Computed values

r2SCAN+U+rVV10 shifted to the HSE06 gap run on Cl6 Hg2 Mn1 (space group C2/m) finished: refractive index at 589 nm (at 38° from c) = 1.98, refractive index at 589 nm (along b) = 2.04, refractive index at 589 nm (at 49° from a) = 2.05
r2SCAN+rVV10 shifted to the HSE06 gap run on Ac1 Ca2 S6 U1 (space group R3) finished: refractive index at long wavelengths = 2.28, electronic permittivity = 5.20, refractive index at 589 nm = 2.41, birefringence at long wavelengths = 0.003, birefringence at 589 nm = 0.003, Abbe number = 12
DFT-HSE06 run on Cu3 Nb1 (space group Pm-3m) finished: density of states within about 0.2 eV of the Fermi level = 0.906 states/eV per atom, mean Fermi velocity = 2.743 10⁵ m/s, elastic constant C11 = 121.7 GPa, elastic constant C12 = 152.8 GPa, elastic constant C44 = 48.54 GPa
r2SCAN+rVV10 run on Be1 Br4 In2 (space group P21/m) finished: distance to the next valence band = 0.02 eV